Computed values

r²SCAN+D3(BJ) predicts that C16H14IN3O2 (space group P1) has a conventional cell volume (36 atoms) of 372.9 Å³ and a volume per atom of 10.36 Å³.